DFT results

Tl2Ca2O5 (Cmc21) / r2SCAN+SOC / valence spin splitting: 2 meV / conduction spin splitting: 0.00 meV
rhombohedral ordered Ga0.5Al0.5F3 (R-3) / r2SCAN+SOC / valence spin splitting: 0.00 meV / valence spin splitting coefficient α: 0.00 eV Å / conduction spin splitting: 0.00 meV / conduction spin splitting coefficient α: 0.00 eV Å
CsNaSrCl4 (P21/m) / r2SCAN+SOC / valence spin splitting: 0.00 meV / valence spin splitting coefficient α: 0.00 eV Å / conduction spin splitting: 0.00 meV / conduction spin splitting coefficient α: 0.00 eV Å
orthorhombic GaSCl (Pmn21) / r2SCAN+SOC / valence spin splitting: 0.00 meV / valence spin splitting coefficient α: 0.13 eV Å / conduction spin splitting: 0.00 meV